tetragonal Al2 Ba1 Ga2 Sr1 [P4mm, no. 99] by DFT (r2SCAN) => interband ε2 (3 eV) 16, interband ε2 (5 eV) 4.7